Within r²SCAN with HSE06 band edges, N on O's site in Bi2ZnZrO6 (space group R3) (site 9b at 0.1 0.73 0.28) is found to have a number of unpaired electrons per defect of charge +1 of 0.00, a number of unpaired electrons per defect of charge 0 of 1 and a number of unpaired electrons per defect of charge -1 of 0.00. V_O in delafossite CuO₂Rh (space group R3̄m) was studied in r²SCAN with HSE06 band edges (remark: further charges may be stable), where its number of unpaired electrons per defect of charge 0 equals 0.00 and its number of unpaired electrons per defect of charge -1 equals 1. Within r²SCAN with HSE06 band edges, Se_Hg in orthorhombic BeHgSe₂ (space group Pna2₁) is found to have a number of unpaired electrons per defect of charge +2 of 0.00, a number of unpaired electrons per defect of charge +1 of 1, a number of unpaired electrons per defect of charge 0 of 0.00 and a number of unpaired electrons per defect of charge -2 of 0.00. Within r²SCAN with HSE06 band edges, Cl_O in monoclinic N₂O₃Zr₃ (space group Cm) (at (0.9, 0, 0.55), Wyckoff 2a) is found to have a number of unpaired electrons per defect of charge +1 of 0.00, a number of unpaired electrons per defect of charge 0 of 1 and a number of unpaired electrons per defect of charge -1 of 0.00. V_Si in pyrochlore scandium disilicate (space group Fd3̄m) was studied in r²SCAN with HSE06 band edges (remark: further charges may be stable), where its number of unpaired electrons per defect of charge +1 equals 1, its number of unpaired electrons per defect of charge 0 equals 0.00, its number of unpaired electrons per defect of charge -3 equals 1 and its number of unpaired electrons per defect of charge -4 equals 0.00. Within r²SCAN with HSE06 band edges, Be_B in orthorhombic B₁₀CaH₄Li₄O₂₀ (space group Pnc2) (Wyckoff site 4c, atomic coordinates 0.18, 0.23, 0.75) is found to have a number of unpaired electrons per defect of charge 0 of 1 and a number of unpaired electrons per defect of charge -1 of 0.00. Within r²SCAN with HSE06 band edges, V_Sr in tetragonal strontium trisulfide (space group P4̄2₁m) (remark: further charges may be stable) is found to have a number of unpaired electrons per defect of charge 0 of 2, a number of unpaired electrons per defect of charge -1 of 1 and a number of unpaired electrons per defect of charge -2 of 0.00. Within r²SCAN+rVV10 with HSE06 band edges, V_Al in orthorhombic Al₂Ca₅Sb₆ (space group Pbam) is found to have a number of unpaired electrons per defect of charge +1 of 0.00, a number of unpaired electrons per defect of charge 0 of 1 and a number of unpaired electrons per defect of charge -1 of 0.00. Cr_Zr in tetragonal CaO₈V₂Zr (space group I4̄m2) was studied in r²SCAN with HSE06 band edges, where its number of unpaired electrons per defect of charge +1 equals 1, its number of unpaired electrons per defect of charge 0 equals 2, its number of unpaired electrons per defect of charge -1 equals 3 and its number of unpaired electrons per defect of charge -2 equals 4. Within r²SCAN+rVV10 with HSE06 band edges, F on Se's site in monoclinic As2Se3 (space group P21/c) (site 4e at 0.13 0.62 0.6) is found to have a number of unpaired electrons per defect of charge +1 of 0.00, a number of unpaired electrons per defect of charge 0 of 1 and a number of unpaired electrons per defect of charge -1 of 0.00. Nb_W in tetragonal tungsten(VI) oxide (space group P4̄2₁m) was studied in r²SCAN with HSE06 band edges (remark: The perfect crystal gains by a distortion that a defect or a carrier set off in another calculation, so it is probably unstable at 0 K, and these numbers are for the undistorted form), where its number of unpaired electrons per defect of charge +2 equals 1, its number of unpaired electrons per defect of charge +1 equals 0.00 and its number of unpaired electrons per defect of charge -1 equals 0.00. V_Ca in monoclinic Ca₄GeN₄ (space group P2₁/c) (crystallographic site 4e, x/a = 0.35, y/b = 0.66, z/c = 0.23) was studied in r²SCAN with HSE06 band edges, where its number of unpaired electrons per defect of charge +1 equals 1, its number of unpaired electrons per defect of charge -1 equals 1 and its number of unpaired electrons per defect of charge -2 equals 0.00. P_Si in monoclinic AgGeP₃Si (space group Cm) was studied in r²SCAN with HSE06 band edges, where its number of unpaired electrons per defect of charge 0 equals 1 and its number of unpaired electrons per defect of charge -1 equals 0.00. Ruᵢ in ferroelectric orthorhombic zirconium dioxide was studied in r²SCAN with HSE06 band edges (remark: further charges may be stable), where its number of unpaired electrons per defect of charge +4 equals 2, its number of unpaired electrons per defect of charge +3 equals 1, its number of unpaired electrons per defect of charge +2 equals 0.00, its number of unpaired electrons per defect of charge 0 equals 0.00 and its number of unpaired electrons per defect of charge -2 equals 0.00. Within r²SCAN+rVV10 with HSE06 band edges, Se vacancy in CaYCuTeSe2 (space group Cmcm) (remark: further charges may be stable) is found to have a number of unpaired electrons per defect of charge +2 of 0.00, a number of unpaired electrons per defect of charge +1 of 1 and a number of unpaired electrons per defect of charge 0 of 0.00. Within r²SCAN with HSE06 band edges, V_Al in orthorhombic AlP₃Si (space group Pnma) (remark: further charges may be stable) is found to have a number of unpaired electrons per defect of charge -1 of 0.00, a number of unpaired electrons per defect of charge -2 of 1 and a number of unpaired electrons per defect of charge -3 of 0.00. N_Se in β-germanium diselenide (space group P2₁/c) (crystallographic site 4e, x/a = 0.43, y/b = 0.17, z/c = 0.4) was studied in r²SCAN+rVV10 with HSE06 band edges, where its number of unpaired electrons per defect of charge +1 equals 0.00, its number of unpaired electrons per defect of charge 0 equals 1 and its number of unpaired electrons per defect of charge -1 equals 0.00. Within r²SCAN+rVV10 with HSE06 band edges, Mo_V in β-vanadium(V) oxide (space group P2₁/m) (crystallographic site 2e, x/a = 0.74, y/b = 0.25, z/c = 0.22) (remark: further charges may be stable) is found to have a number of unpaired electrons per defect of charge +1 of 0.00 and a number of unpaired electrons per defect of charge 0 of 1. Within r²SCAN with HSE06 band edges, F_O in ilmenite-type magnesium metagermanate (remark: further charges may be stable) is found to have a number of unpaired electrons per defect of charge +1 of 0.00 and a number of unpaired electrons per defect of charge 0 of 1. Within r²SCAN with HSE06 band edges, Mg vacancy in MgSn(BO3)2 (space group R-3) (remark: further charges may be stable) is found to have a number of unpaired electrons per defect of charge -1 of 1 and a number of unpaired electrons per defect of charge -2 of 0.00. Within r²SCAN+rVV10 with HSE06 band edges, V_P in orthorhombic silicon phosphide (space group Cmc2₁) (at (0, 0.11, 0.35), Wyckoff 4a) is found to have a number of unpaired electrons per defect of charge +1 of 0.00, a number of unpaired electrons per defect of charge 0 of 1 and a number of unpaired electrons per defect of charge -1 of 0.00. Within r²SCAN+rVV10 with HSE06 band edges, Cr on Zn's site in CdZnSe2 (space group P3m1) is found to have a number of unpaired electrons per defect of charge +1 of 3 and a number of unpaired electrons per defect of charge 0 of 4. Na on Ga's site in K6Na3GaSb4 (space group P63/mmc) was studied in r²SCAN+rVV10 with HSE06 band edges, where its number of unpaired electrons per defect of charge +1 equals 1, its number of unpaired electrons per defect of charge -1 equals 1 and its number of unpaired electrons per defect of charge -2 equals 0.00. V_F in orthorhombic cesium tetrafluoroantimonate(III) (space group Pbam) (4g site at (0.11, 0.72, 0)) was studied in r²SCAN with HSE06 band edges, where its number of unpaired electrons per defect of charge +1 equals 0.00, its number of unpaired electrons per defect of charge 0 equals 1 and its number of unpaired electrons per defect of charge -1 equals 0.00. Interstitial Se in HgCd3Se4 (space group P-43m) was studied in r²SCAN+rVV10 with HSE06 band edges, where its number of unpaired electrons per defect of charge +2 equals 0.00, its number of unpaired electrons per defect of charge +1 equals 1 and its number of unpaired electrons per defect of charge 0 equals 0.00. Within r²SCAN with HSE06 band edges, N on O's site in Y3InO6 (space group R-3) (site 18f at 0.03 0.21 0.4) is found to have a number of unpaired electrons per defect of charge +2 of 1, a number of unpaired electrons per defect of charge 0 of 1 and a number of unpaired electrons per defect of charge -1 of 0.00. Within r²SCAN with HSE06 band edges, Li_Mg in tetragonal AgAsMgO₄ (space group I4̄) (remark: further charges may be stable) is found to have a number of unpaired electrons per defect of charge 0 of 1 and a number of unpaired electrons per defect of charge -1 of 0.00. Cl_S in tetragonal CsDyS₄ (space group P4/nbm) was studied in r²SCAN+rVV10 with HSE06 band edges, where its number of unpaired electrons per defect of charge +1 equals 0.00, its number of unpaired electrons per defect of charge 0 equals 1 and its number of unpaired electrons per defect of charge -1 equals 0.00. Zr_Lu in scheelite lutetium orthovanadate was studied in r²SCAN with HSE06 band edges (remark: further charges may be stable), where its number of unpaired electrons per defect of charge +1 equals 0.00 and its number of unpaired electrons per defect of charge 0 equals 1. Within r²SCAN with HSE06 band edges, C_N in orthorhombic Ba₂N₈Si₅ (space group Pmn2₁) (at (0, 0.58, 0.1), Wyckoff 2a) (remark: further charges may be stable) is found to have a number of unpaired electrons per defect of charge 0 of 1 and a number of unpaired electrons per defect of charge -1 of 0.00. Within r²SCAN with HSE06 band edges, Cr_Cu in monoclinic Cu₂Ga₂S₃Se (space group C2) is found to have a number of unpaired electrons per defect of charge +1 of 4 and a number of unpaired electrons per defect of charge 0 of 5. Within r²SCAN with HSE06 band edges, Bi vacancy in Bi5O7(NO3) (space group P21/c) (site 4e at 0.3 0.56 0.41) is found to have a number of unpaired electrons per defect of charge +2 of 1, a number of unpaired electrons per defect of charge +1 of 2, a number of unpaired electrons per defect of charge 0 of 1, a number of unpaired electrons per defect of charge -1 of 0.00 and a number of unpaired electrons per defect of charge -3 of 0.00.